DFT results

When Ba2Ni3O8 (C2/m) is calculated with r²SCAN+U, the elastic constant C11 is 185 GPa, the elastic constant C12 is 68.7 GPa, the elastic constant C13 is 107 GPa, the elastic constant C22 is 183 GPa, the elastic constant C23 is 88.4 GPa and the elastic constant C33 is 200 GPa.

We ran r²SCAN+rVV10 on panichiite ((NH4)2SnCl6) and found that its elastic constant C11 is 23.6 GPa, its elastic constant C12 is 13.8 GPa and its elastic constant C44 is 8.6 GPa. In the lab, it shows a C11 of 21.7 GPa (cubic, single crystal, 292 K), a C12 of 9.5 GPa (cubic, single crystal, 292 K) and a C44 of 10.6 GPa (cubic, single crystal, 292 K).

When CuGeSiP3 (Cm, No. 8) is calculated with r²SCAN, the elastic constant C44 is 68.3 GPa, the elastic constant C55 is 67.0 GPa, the elastic constant C66 is 46.8 GPa, the elastic constant C15 is -2.3 GPa, the elastic constant C25 is -14.9 GPa and the elastic constant C35 is 21.2 GPa.

When Sc6BiAs2P3 (C2/m, No. 12) is calculated with r²SCAN, the elastic constant C11 is 190 GPa, the elastic constant C12 is 39.7 GPa, the elastic constant C13 is 40.5 GPa, the elastic constant C22 is 161 GPa, the elastic constant C23 is 71.8 GPa and the elastic constant C33 is 161 GPa.

We ran r²SCAN+U+rVV10 on VF3·2H2O (P21/c, No. 14) and found that its elastic constant C44 is 16.3 GPa, its elastic constant C55 is 38.2 GPa, its elastic constant C66 is 20.0 GPa, its elastic constant C15 is -10.4 GPa, its elastic constant C25 is -5.7 GPa and its elastic constant C35 is -2.8 GPa.

When Ca2CuZn2As3 (P63/mmc, No. 194) is calculated with r²SCAN, the elastic constant C11 is 153 GPa, the elastic constant C12 is 42.0 GPa, the elastic constant C13 is 31.0 GPa, the elastic constant C33 is 107 GPa and the elastic constant C44 is 33.2 GPa.

We ran r²SCAN+rVV10 on Sr2Au2Sb (Immm, No. 71) and found that its elastic constant C44 is 10.1 GPa, its elastic constant C55 is 30.9 GPa and its elastic constant C66 is 24.6 GPa.

When C28H26Mn2N4O10 (P-1, No. 2) is calculated with r²SCAN+rVV10, the elastic constant C45 is -5.1 GPa, the elastic constant C46 is 5.6 GPa and the elastic constant C56 is -6.1 GPa.

We ran r²SCAN on NbNiAs2 (Pnma, No. 62) and found that its elastic constant C44 is 93.4 GPa, its elastic constant C55 is 74.8 GPa and its elastic constant C66 is 122 GPa.

When LaPtAl5 (P4/mmm, No. 123) is calculated with r²SCAN, the elastic constant C11 is 195 GPa, the elastic constant C12 is 38.9 GPa, the elastic constant C13 is 39.1 GPa, the elastic constant C33 is 201 GPa, the elastic constant C44 is 53.4 GPa and the elastic constant C66 is 51.3 GPa.

We ran r²SCAN on CaNiIrGa2 (I-4m2, No. 119) and found that its elastic constant C11 is 146 GPa, its elastic constant C12 is 72.8 GPa, its elastic constant C13 is 81.7 GPa, its elastic constant C33 is 153 GPa, its elastic constant C44 is 46.9 GPa and its elastic constant C66 is 64.2 GPa.

We ran r²SCAN on La2Pd2Ag (P4/mbm, No. 127) and found that its elastic constant C11 is 88.3 GPa, its elastic constant C12 is 64.8 GPa, its elastic constant C13 is 59.7 GPa, its elastic constant C33 is 112 GPa, its elastic constant C44 is 24.7 GPa and its elastic constant C66 is 23.5 GPa.